Simulation summary

Within vdW-DF, BiY2O2 (I4/mmm, no. 139) is found to have an electronic density of states near the Fermi level (within about 0.4 eV) of 0.128 states/eV per atom. Within r2SCAN, a Ti_Cr center (site 2 of 2) in CrMo2WN4 (P3m1, no. 156) (with 16.7% titanium) is found to have an electronic density of states near the Fermi level (within about 0.4 eV) of 0.448 states/eV per atom. Within PBEsol, RuSn2 (I4/mcm) is found to have an electronic density of states near the Fermi level (within about 0.4 eV) of 0.681 states/eV per atom, a G_VRH of 69.35 GPa, a Hill Young's modulus EH of 178.0 GPa, an elastic stiffness coefficient c11 of 235.3 GPa, an elastic stiffness coefficient c12 of 89.34 GPa and an elastic stiffness coefficient c13 of 89.52 GPa. Within N12, a neutral Pt-on-Co antisite (site 1 of 2) in Co4PtNi3 (Pmma) (32-atom cell) is found to have an electronic density of states near the Fermi level (within about 0.4 eV) of 1.252 states/eV per atom, a spin polarization P close to the Fermi level of -69.42 %, a cell spin magnetic moment of 33.96 Bohr magnetons and a highest spin magnetic moment among all atomic sites of 1.675 Bohr magnetons.